Calculated properties

Formula & Symmetry & Case & Method & Transport effective mass along the a axis at 300 K [m_0] & Conductivity effective mass m*σ along c (T = 300 K) [m_0] \\
\hline
1T-tin diselenide & P-3m1 & n-type carriers & PBEsol on HSE06 bands & 0.30 & 0.50 \\